Computed values

In experiments on Cr2WO6 (P42/mnm), the density is 6680 kg/m³. With r2SCAN+U, we obtain for inverse trirutile Cr2WO6 (space group P42/mnm) an energy above hull of 0.0 meV/atom and a density of 6.81 g/cm³. With r2SCAN+rVV10, we obtain for NpCe2Cs3Te6 (space group C2/m) an energy above hull of 0.0 meV/atom, a cohesive energy of 4.18 eV/atom, a density of 5.57 g/cm³ and a formation energy with spin-orbit coupling of -1.560 eV/atom. Calculations on Sc3SeBr7 (space group P3m1) with r2SCAN+rVV10 yield an energy above hull of 19 meV/atom, a cohesive energy of 4.28 eV/atom and a density of 4.07 g/cm³. With r2SCAN+rVV10, we obtain for K2LiScCl6 (space group P21/c) an energy above hull of 0.0 meV/atom, a cohesive energy of 3.95 eV/atom and a density of 2.36 g/cm³. With r2SCAN+rVV10, we obtain for C28H14Cl2N4 (space group P-1) an energy above hull of 317 meV/atom, a cohesive energy of 5.55 eV/atom and a density of 1.57 g/cm³. With r2SCAN+rVV10, we obtain for Sb2TeS2 (space group R-3m) an energy above hull of 109 meV/atom, a cohesive energy of 3.00 eV/atom, a density of 5.36 g/cm³ and a formation energy with spin-orbit coupling of -0.134 eV/atom. With r2SCAN+rVV10, we obtain for ScCuY2Te5 (space group Cmc21) an energy above hull of 45 meV/atom, a cohesive energy of 4.59 eV/atom, a density of 6.33 g/cm³ and a formation energy with spin-orbit coupling of -1.294 eV/atom. Calculations on AlGaRh2Mn2Ti2 (space group P-4m2) with DFT (r2SCAN) yield an energy above hull of 54 meV/atom, a cohesive energy of 4.77 eV/atom and a density of 7.37 g/cm³. Calculations on Au2FrAs (space group Cmcm) with r2SCAN+rVV10 yield an energy above hull of 19 meV/atom, a density of 8.74 g/cm³ and a formation energy with spin-orbit coupling of -0.338 eV/atom. Calculations on Li4Y3ScS8 (space group R-3m) with DFT (r2SCAN) yield an energy above hull of 9 meV/atom, a cohesive energy of 4.98 eV/atom and a density of 3.12 g/cm³. With DFT (r2SCAN), we obtain for ScCuCaSeS2 (space group Cmcm) an energy above hull of 33 meV/atom, a cohesive energy of 4.81 eV/atom and a density of 4.00 g/cm³. Experiment gives Mn2CaO4 (marokite, Pbcm) a density of 4.64 g/cm³ (measured specific gravity). Calculations on Mn2CaO4 (space group I41/a) with r2SCAN+U yield an energy above hull of 68 meV/atom and a density of 4.15 g/cm³.